Within DFT (PBEsol), WMoO6 (P4mm) is found to have a volume of the unit cell (8 atoms) of 111.5 Å³.

Within WC, Cs2RbYCl6 (Fm-3m, cubic) is found to have a unit cell volume (Z = 4) of 1407 Å³.

AgVMoTeO8 (C2) was studied in DFT (r2SCAN), where its unit cell volume (Z = 2) equals 324.0 Å³ and its volume per atom equals 13.50 Å³.

Within DFT (PBEsol), RuNi3Ge2Si2 (Amm2, orthorhombic) is found to have a cell volume of 199.5 Å³ and a number of formula units Z of 2.

Within r2SCAN+rVV10, AuGaO2 (I41/a) is found to have a cell volume V of 440.0 Å³, a number of atoms in the cell of 32 and a volume per atom of 13.75 Å³.

ferroelectric NaNO2 was studied in PBEsol+D3(BJ), where its cell volume V (Z = 2) equals 102.0 Å³.

PtAlGe (F-43m, cubic) was studied in hybrid DFT (HSE06), where its unit cell volume (Z = 4) equals 206.5 Å³ and its volume per atom equals 17.21 Å³.

Within r2SCAN+U, Li2FeF4 (I4/mmm, tetragonal) is found to have a unit-cell volume (Z = 2) of 144.8 Å³.